DFT results

At the r2SCAN level, Ba₅Ru₂O₉(O₂) (C2/c) shows a magnetic moment per atom of 0.00 μ_B/atom.
According to r2SCAN+rVV10, NdCo₄Sn₆ (I-42m) (remark: 4f moments left out) has a magnetic moment per atom of 0.18 μ_B/atom.
At the r2SCAN+U level, Ca2NiTe4O10Cl2 (P-1) shows a magnetic moment per atom of 0.11 μ_B/atom.
According to r2SCAN+D3(BJ), Ca5VO6 (C2/m) (+2% uniaxial strain along [010]) (remark: not the ground state) has a magnetic moment per atom of 0.25 μ_B/atom.
According to r2SCAN, Mn2Ni9In (P4/mmm) has a magnetic moment per atom of 1.00 μ_B/atom.
According to r2SCAN, HfTi₂N₃ (Immm) has a magnetic moment per atom of 0.00 μ_B/atom.
According to r2SCAN, Cu₃Nb₂O₈ (P-1) has a magnetic moment per atom of 0.00 μ_B/atom.
At the r2SCAN+U level, CaCrP₂O₇ (P-1) shows a magnetic moment per atom of 0.00 μ_B/atom.
At the r2SCAN+U level, MgMn(SeO₄)₂ (I-4m2) shows a magnetic moment per atom of 0.00 μ_B/atom.
At the r2SCAN level, Sr₄Ni (Pm-3m) shows a magnetic moment per atom of 0.00 μ_B/atom.
Experimentally, CuFe2O4 (spinel) has a saturation moment per atom of 0.186 μB. At the PBE+U level, inverse spinel CuFe2O4 (Imma) shows a magnetic moment per atom of 0.14 μ_B/atom.
According to r2SCAN+rVV10, Tl₂PbPaCl₈ (Pmmm) has a magnetic moment per atom of 0.00 μ_B/atom.
According to HSEsol, SrMg3Cd12Te16 (I-43m) has a magnetic moment per atom of 0.00 μ_B/atom.
According to AM05, SrRhO₃ (Imma) has a magnetic moment per atom of 0.16 μ_B/atom.
At the r2SCAN level, Hf₄Fe₄Si₇ (I4/mmm) shows a magnetic moment per atom of 0.00 μ_B/atom.
According to r2SCAN+U, CrRuTcO₃F₆ (P3c1) has a magnetic moment per atom of 0.00 μ_B/atom.
According to r2SCAN, Sr₂Ni₉Ga (Cmmm) has a magnetic moment per atom of 0.27 μ_B/atom.
According to r2SCAN+rVV10, Ag₅Cl₈ (C2/m) has a magnetic moment per atom of 0.16 μ_B/atom.
According to r2SCAN, LiCuCdF₆ (P-31c) has a magnetic moment per atom of 0.00 μ_B/atom.
At the r2SCAN level, CrCo₂Zn (P4/mmm) shows a magnetic moment per atom of 0.00 μ_B/atom.
According to r2SCAN, Mn₃In₂Te₃O₁₈ (R32) (remark: the magnetic order is undecided) has a magnetic moment per atom of 0.12 μ_B/atom.
At the r2SCAN level, Sc₂CdGe₂ (P4/mbm) shows a magnetic moment per atom of 0.00 μ_B/atom.
At the r2SCAN+rVV10 level, RaAc₂MnS₅ (I4/mcm) shows a magnetic moment per atom of 0.00 μ_B/atom.
According to r2SCAN+U, Ag2Mn3V3O12 (C2/c) has a magnetic moment per atom of 0.70 μ_B/atom.
At the AM05 level, Mn₅Si (Cmmm) (pressure: 8 GPa) shows a magnetic moment per atom of 0.49 μ_B/atom.
According to rev-vdW-DF2, Li₅NCl₂ (R-3m) has a magnetic moment per atom of 0.00 μ_B/atom.
At the r2SCAN level, Zr2Ti (P-62m) shows a magnetic moment per atom of 0.00 μ_B/atom.
At the r2SCAN level, Sc₃Hf₂N₄ (C2/m) shows a magnetic moment per atom of 0.00 μ_B/atom.
According to mBEEF, a nanosheet of CoO₈Cl₂ (R-3) (1 ML) has a magnetic moment per atom of 0.27 μ_B/atom.
At the r2SCAN level, MgTi2CrIr2Al2 (P-4m2) shows a magnetic moment per atom of 0.12 μ_B/atom.
At the r2SCAN level, BaFe2Ga9 (P6/mmm) shows a magnetic moment per atom of 0.00 μ_B/atom.
At the r2SCAN level, Fe₂As₂O₇ (C2/m) (using the Fe₂P₂O₇ cell parameters) shows a magnetic moment per atom of 0.73 μ_B/atom.